* Au<sub>5</sub>Co in Cmmm, orthorhombic: DFT (PBEsol) (remark: not the ground state) unit-cell volume (Z = 2) 193.0 Å³
* MoLaRa<sub>2</sub>O<sub>6</sub> in Fm-3m, cubic: DFT (r2SCAN) volume of the unit cell (Z = 4) 657.3 Å³
* V3MnFe2C in Fd-3m: DFT (PBEsol) cell volume V 1196 Å³, number of formula units Z 16
* Ag2Ru2O7 in Fd-3m: DFT (r2SCAN) volume of the conventional unit cell 1026 Å³, number of formula units Z 8
* Ta<sub>3</sub>Si in I-4, tetragonal: DFT (PBEsol) conventional cell volume (Z = 8) 530.2 Å³, volume per atom 16.57 Å³
* Zn<sub>2</sub>La<sub>4</sub>SrBaO<sub>10</sub> in I422, tetragonal: DFT (PBEsol) volume of the unit cell 529.6 Å³, number of formula units Z 2
* SnHfO4 in P-421m: DFT (PBE) volume of the unit cell 152.9 Å³, number of atoms in the cell 12
* CdZn2Te3 in Cm: DFT (PBEsol) conventional cell volume (Z = 2) 358.0 Å³, volume per atom 29.84 Å³
* Ba3P3O10Cl in Pca21: vdW-DF-cx unit cell volume 1117 Å³, number of atoms in the cell 68
* ordered Ta<sub>0.5</sub>Nb<sub>0.5</sub>B in Amm2, orthorhombic: PET-OMAD-S (machine-learned potential) unit cell volume (8 atoms) 89.39 Å³
* TbOCl in P4/nmm: DFT (PBE) conventional cell volume 104.3 Å³, number of atoms in the cell 6
* LiNaK<sub>4</sub>B<sub>2</sub>P<sub>4</sub> in Cm, monoclinic: DFT (PBEsol) unit cell volume (24 atoms) 601.8 Å³
* CuCdSe<sub>2</sub>O<sub>6</sub> in P2<sub>1</sub>/c, monoclinic: r²SCAN+D4 unit cell volume 559.2 Å³, number of formula units Z 4, volume per atom 13.98 Å³
* FeCu<sub>16</sub>Y<sub>7</sub>O<sub>32</sub> in C2, monoclinic: r²SCAN+U cell volume 1200 Å³, number of formula units Z 2, volume per atom 10.71 Å³
* InGa4P2As3 in I-4m2: PET-OMat-S (machine-learned potential) unit cell volume 474.2 Å³, number of formula units Z 2, volume per atom 23.71 Å³
* Ni<sub>2</sub>CoWMoSi<sub>4</sub> in C2, monoclinic: DFT (r2SCAN) unit-cell volume 500.1 Å³, number of atoms in the cell 36, volume per atom 13.89 Å³